Computed values

Q: What does PET-OMat-S (machine-learned potential) give for Mg2ScPd (space group F-43m)?
A: The enthalpy of formation is -0.39 eV per atom.

Q: What does r2SCAN+D3(BJ) give for In3BAs2Sb2 (space group P3m1) (remark: doubtful: it includes the strain energy of another functional's geometry)?
A: The enthalpy of formation is 0.15 eV per atom.

Task: estimate the r2SCAN result for AgCu2AsS4 (space group Pmn21).
Answer: enthalpy of formation -0.24 eV per atom

Q: What does r2SCAN+rVV10 give for In6SnBr8 (space group R-3)?
A: The enthalpy of formation is -0.71 eV per atom.

Task: estimate the SCAN result for PtAg5 (space group P-6m2).
Answer: enthalpy of formation -0.01 eV per atom

Q: What does HSE06 give for TiAlRu (space group Pmmm) (1 + 1 superlattice)?
A: The enthalpy of formation is -0.67 eV per atom.

Q: What does r2SCAN+rVV10 give for CaSnBi2 (space group P4/mmm)?
A: The enthalpy of formation is -0.36 eV per atom.

Task: estimate the r2SCAN result for InGa2Al2N5 (space group R3m).
Answer: enthalpy of formation -0.84 eV per atom